Crystal; System; Functional; Theoretical lowest direct band-gap energy E_dir [eV]; 50th-percentile optical transition energy [eV]; lab value
rock-salt tin telluride; uniaxial strain ε = +1% along [111]; M06-2X; 2.256; 3.765; unstrained SnTe (NaCl type, Fm-3m): band gap 0.3 eV